Compound & Symmetry & Method & Energy difference between the first and second conduction bands [eV] & Hole effective mass [m_0] & Density of states effective mass of holes [m_0] & Effective density of states at the valence band edge at 300 K [cm⁻³] & Splitting of the top two valence bands [eV] \\
\hline
tetragonal CeK$_2$O$_8$P$_2$ & I4$_1$/amd, no. 141 & r2SCAN meta-GGA & 0.00 & 2.5 & 8.1 & 5.8e+20 & 0.00 \\